{"compound": "cubic Al20LaTi2", "space_group": "Fd-3m", "method": "BEEF-vdW", "unit cell volume [Å³]": 3189, "number of formula units Z": 8, "volume per atom [Å³]": 17.33}
{"compound": "orthorhombic HfO8Sn3", "space_group": "Immm", "method": "r²SCAN", "unit-cell volume [Å³]": 293.6, "number of formula units Z": 2}
{"compound": "monoclinic AuSbTe", "space_group": "C2/c", "method": "r²SCAN+rVV10", "volume of the conventional unit cell [Å³]": 652.6, "number of formula units Z": 8}
{"compound": "inverse spinel magnesium ferrite", "space_group": "Imma", "method": "LAK", "unit cell volume [Å³]": 296.5, "number of formula units Z": 4, "volume per atom [Å³]": 10.59}
{"compound": "LiY2Si2", "space_group": "P4/mbm", "method": "r²SCAN", "volume of the conventional unit cell [Å³]": 215.5, "number of atoms in the cell": 10}
{"compound": "trigonal CV2", "space_group": "P-3m1", "method": "PET-MAD-S 1.6 (machine-learned potential)", "unit-cell volume [Å³]": 32.23, "number of atoms in the cell": 3}
{"compound": "orthorhombic PtRu3", "space_group": "Pmm2", "method": "PBEsol", "volume of the conventional unit cell [Å³]": 54.89, "number of atoms in the cell": 4}
{"compound": "monoclinic Ir5Ta", "space_group": "C2/m", "method": "PBEsol", "unit cell volume (Z = 2) [Å³]": 174.1, "volume per atom [Å³]": 14.51}
{"compound": "hexagonal NOsRe3", "space_group": "P6_3mc", "method": "r²SCAN", "volume of the conventional unit cell [Å³]": 126.0, "number of formula units Z": 2}
{"compound": "rhombohedral Ge2O6SnZn", "space_group": "R3", "method": "r²SCAN+rVV10", "conventional cell volume (hexagonal axes, Z = 3) [Å³]": 409.1}
{"compound": "Ba2LiSbO4", "space_group": "P4/mmm", "method": "SevenNet-0 (machine-learned potential)", "volume of the conventional unit cell (Z = 1) [Å³]": 156.5, "volume per atom [Å³]": 19.56}
{"compound": "orthorhombic AuS2Sb", "space_group": "Pnma", "method": "r²SCAN+D3(BJ)-ATM", "cell volume V [Å³]": 373.4, "number of atoms in the cell": 16, "volume per atom [Å³]": 23.34}
{"compound": "tetragonal Al2AsIn2P3", "space_group": "P-4m2", "method": "HSE06", "unit cell volume (8 atoms) [Å³]": 188.4}
{"compound": "hexagonal CsLa2O4Rb", "space_group": "P-6m2", "method": "r²SCAN", "unit-cell volume [Å³]": 163.5, "number of formula units Z": 1}
{"compound": "trigonal CsPaSb2", "space_group": "P-3m1", "method": "r²SCAN+rVV10", "cell volume V (Z = 1) [Å³]": 159.7}
{"compound": "monoclinic AlCoLiO4", "space_group": "C2/c", "method": "r²SCAN+U", "conventional cell volume (28 atoms) [Å³]": 253.1}
{"compound": "tetragonal GaNb8Ni2Si", "space_group": "P422", "method": "PET-OMat-S (machine-learned potential)", "volume of the unit cell (12 atoms) [Å³]": 197.2}
{"compound": "orthorhombic AsGaInSb", "space_group": "Pmm2", "method": "vdW-DF-C09", "unit-cell volume (4 atoms) [Å³]": 116.0}
{"compound": "orthorhombic H2Na4O4Pt", "space_group": "Cmmm", "method": "r²SCAN+rVV10", "cell volume (22 atoms) [Å³]": 271.9}
{"compound": "monoclinic GeCl4 (germanium tetrachloride)", "space_group": "C2/c", "method": "r²SCAN+D3(BJ)", "volume of the unit cell [Å³]": 569.2, "number of atoms in the cell": 20}
{"compound": "double perovskite Ca2INaO6", "method": "r²SCAN", "unit cell volume (20 atoms) [Å³]": 253.4}
{"compound": "SnPbZrTiO6", "space_group": "Pmm2", "method": "SevenNet-l3i5 (machine-learned potential)", "unit cell volume [Å³]": 145.3, "number of atoms in the cell": 10}
{"compound": "cubic AgAuCuSn", "space_group": "F-43m", "method": "MACE-MPA-0 (machine-learned potential)", "volume of the unit cell (16 atoms) [Å³]": 288.5}
{"compound": "O3-NaO2Sc", "method": "r²SCAN+rVV10", "volume of the conventional unit cell (hexagonal axes) [Å³]": 138.2, "number of atoms in the cell": 12}
{"compound": "rhombohedral Ca2PdPt3", "space_group": "R-3m", "method": "PET-OMat-S (machine-learned potential)", "unit cell volume (hexagonal axes) [Å³]": 344.1, "number of formula units Z": 3, "volume per atom [Å³]": 19.12}
{"compound": "orthorhombic AlBGaSb3", "space_group": "Imm2", "method": "PET-MAD-S 1.6 (machine-learned potential)", "cell volume V [Å³]": 301.9, "number of atoms in the cell": 12, "volume per atom [Å³]": 25.16}
{"compound": "orthorhombic FeGa2O4", "space_group": "Imma", "method": "r²SCAN+U+rVV10", "unit cell volume (28 atoms) [Å³]": 289.8, "volume per atom [Å³]": 10.35}
{"compound": "trigonal AsN5Sc6", "space_group": "P31m", "method": "HSE06", "volume of the unit cell (Z = 1) [Å³]": 190.2, "volume per atom [Å³]": 15.85}
{"compound": "orthorhombic CdCuO4V", "space_group": "Cmcm", "method": "r²SCAN-L", "volume of the unit cell (28 atoms) [Å³]": 356.0}
{"compound": "Lu2(CN2)3", "space_group": "R32", "method": "r²SCAN+D3", "unit cell volume (hexagonal axes, Z = 3) [Å³]": 495.3}
{"compound": "CdHgO2", "space_group": "P4/mmm", "method": "PBEsol", "cell volume V (4 atoms) [Å³]": 54.67}
{"compound": "monoclinic Cl5FRaSn", "space_group": "Cm", "method": "r²SCAN", "cell volume V [Å³]": 435.3, "number of atoms in the cell": 16}